Computed values

| Crystal | Space group | Functional | Remark | Ratio of the lattice thermal conductivity in r2SCAN at 300 K in the best direction to that in the worst | Lattice thermal conductivity in r2SCAN at 300 K in the worst direction [W/(m K)] | Mean lattice thermal conductivity at 300 K by the Boltzmann equation in r2SCAN [W/(m K)] |
|---|---|---|---|---|---|---|
| Cu2CdSnSe3S | Cm | Boltzmann equation in r2SCAN | without scattering by electrons | 1.21 | 4.46 | 4.85 |